Simulation summary

## InGa₂N₂Sb [No. 44]
r2SCAN results
average DOS within approximately ±0.4 eV of the Fermi level: 0.176 states/eV per atom
ω_max(Γ) of the simulation cell: 713.4 cm⁻¹